Computed values

Q: What does r²SCAN+rVV10 give for BaLa3S4 (barium lanthanum sulfide) (P63/mmc)?
A: The cell volume V is 427.2 Å³ and the number of atoms in the cell is 16.